Simulation summary

DFT (r2SCAN) predicts that BaSn3 (P63/mmc) has a width of the photon-energy interval showing hyperbolic behaviour of 0.55 eV, a CIE 1976 a,b chroma of 4, a CIELAB L* of 81, a CIE a* of 4, a b* value of -2 and a minimum plasma energy over polarizations of 2.67 eV. DFT (r2SCAN) predicts that antifluorite magnesium silicide has a density ρ of 2.00 g/cm3, an energy above the convex hull of competing phases of -85 meV atom⁻¹ and an E_coh of 2.90 eV/atom. As measured, Mg2Si (Fm-3m) has a density of 1.94 g/cm³ (cubic, 298 K). hybrid DFT (HSE06) predicts that Cs2LiLuF6 (P-3m1) has a mean atomic volume of 20.0 Å^3/atom. r2SCAN+rVV10 predicts that NiFeCl4 (Imma) has a density ρ of 3.48 g/cm3 and an E_coh of 3.65 eV/atom.